Formula	Space group	Case	Theory	Remark	Result
Pt3Te2	R32	-	DFT-r2SCAN	-	critical temperature T$_{c}$ (Coulomb pseudopotential μ* = 0.10) 0.00 K; critical temperature T$_{c}$ (Coulomb pseudopotential μ* = 0.16) 0.00 K
Fr2Cu2TiTe4	C222	-	r²SCAN+rVV10	-	electron density-of-states effective mass 0.85 m0; N$_{C}$ (300 K) 2e+19 per cm³; gap to the next-higher conduction band 0.32 eV; effective mass (holes) 1.2 m0; effective hole mass for density of states calculations 1.2 m0; effective density of states at the valence band edge at 300 K 3.5e+19 per cm³
Rh$_{3}$Ir$_{2}$Pt$_{4}$	C2/m	-	DFT-r2SCAN	-	ρλ figure of merit along the worst transport axis 6.45 ×10⁻¹⁶ Ω m²
RbInVBr$_{6}$	P$\bar{3}$1c	-	r²SCAN+U+rVV10	-	calculated smallest valence-to-conduction band separation at the same k-point 1.93 eV
Ho$_{2}$Cu$_{2}$O$_{2}$SeS	P4mm	-	DFT-r2SCAN	-	effective hole mass parallel to the ab plane 0.70 m0; c-axis hole effective mass 3.2 m0
Na$_{2}$AcLaSe$_{4}$	P2/m	-	SevenNet-0 (machine-learned potential)	-	wavenumber of the lowest-lying optical phonon at the Brillouin zone centre (negative if imaginary) 43.79 cm-1
LaRhF$_{6}$(01$\bar{1}$2) surface	R$\bar{3}$	F-terminated, with 2 F beneath, from the bulk band edges	DFT-r2SCAN	-	surface electron affinity (EA) 3.85 eV
Pb2 Se6 Tl2 U1	C2/m	-	r²SCAN shifted to the HSE06 gap+SOC	-	refractive index at 589 nm nearly normal to the ab plane 3.35; principal refractive index at 589 nm (4° from a) 3.53; index of refraction along b at a wavelength of 589 nm 3.85
Th$_{3}$Al$_{2}$C$_{2}$	I4/mmm	-	DFT-r2SCAN	-	CIE 1976 lightness 79; colour parameter a* -1; b* value 6; chroma in the CIE L*a*b* colour space 6
CsTi$_{6}$C$_{4}$O$_{4}$	P2$_{1}$/m	-	DFT-r2SCAN	-	ΔH$_{f}$ -1.93 eV per atom
CsTbZnSe3	Cmcm	Ba on Cs's site	r²SCAN+rVV10 with HSE06 band edges	4f levels left out	(+1/-1) transition level above the valence band 2.65 eV; (+1/-1) transition level below the conduction band 0.34 eV
Cd$_{4}$Te$_{3}$Se	I$\bar{4}$2m	-	r²SCAN+rVV10	-	bulk modulus K 45 GPa
Zr4FeRh3	P4/mmm	-	DFT-r2SCAN	-	⟨V$_{Bader}$⟩(Zr) 13.9 Å³; ⟨V$_{Bader}$⟩(Fe) 18.4 Å³; ⟨V$_{Bader}$⟩(Rh) 21.8 Å³
delafossite copper scandium oxide	R$\bar{3}$m	-	r²SCAN+U, quasi-harmonic to first order	-	r2SCAN+U CTE along c at 300 K 0.1 ppm/K
LuH$_{2}$Br	R$\bar{3}$m	-	HSE06+D3(BJ)	-	calculated band-gap energy 2.29 eV
Ga$_{5}$Al$_{3}$NSb$_{7}$	Pmm2	-	DFT-PBEsol	-	electronic density of states near the Fermi level (within about 0.4 eV) 0.166 states/eV per atom
ScRu$_{2}$Sb	Fm$\bar{3}$m	-	DFT-r2SCAN	-	Re(ε) at 633 nm 20; imaginary part of the relative permittivity at 633 nm 26
MnGeSe3	R-3	-	r²SCAN+rVV10	-	u$_{rms}$ of Mn along c at 298 K 0.130 Å; rms vibrational amplitude of manganese in a direction perpendicular to c at 298 K 0.101 Å; u$_{rms}$ of Ge along c at 298 K 0.131 Å; rms vibrational amplitude of germanium in a direction perpendicular to c at 298 K 0.097 Å; u$_{rms}$ of Se along c at 298 K 0.130 Å; rms vibrational amplitude of selenium in a direction perpendicular to c at 298 K 0.108 Å
GaCr$_{3}$VTe$_{8}$	R3m	at T = 300 K	r²SCAN+rVV10	-	median mean free path Λ of thermal energy carriers 29 nm; median phonon group velocity (heat-carrying modes) 1.8 km/s; median lifetime of heat-carrying phonons 13 ps
CrVF5	C2/c	-	r²SCAN+U	-	VB1–VB2 splitting in the spin channel of the VBM 0.09 eV
Pb$_{2}$SeS	R$\bar{3}$m	temperature: 900, bands: hse06	Boltzmann transport with scattering in proportion to the density of states (r²SCAN's bands fitted to HSE06's, with spin-orbit coupling)	-	undoped Seebeck coefficient at 900 K (scattering rate proportional to the DOS) -18 μV/K
Ba$_{3}$Zn$_{2}$As$_{2}$P$_{2}$	C2/m	-	r²SCAN+rVV10	-	n(Ba 5p) per atom summed over filled states 6.0; Ba 5p-band center vs. E$_{F}$ (occupied states) -13.57 eV; n(Zn 3d) per atom summed over filled states 10; Zn 3d-band center vs. E$_{F}$ (occupied states) -7.35 eV; n(As 4s) per atom summed over filled states 1.8; As 4s-band center vs. E$_{F}$ (occupied states) -10.53 eV
Ni$_{13}$Pt$_{2}$	P$\bar{1}$	-	DFT-r2SCAN	-	ΔH$_{f}$ 0.04 eV per atom
rock-salt cadmium(II) telluride	-	-	PBEsol+SOC	-	λ$_{ep}$ 1.01; relative contribution of the three lowest phonon branches to λ 80 %; superconducting transition temperature 4.4 K; T$_{c}$ (anisotropic) 5.8 K; McMillan T$_{c}$ 4.5 K; superconducting transition temperature from the Allen–Dynes formula 4.8 K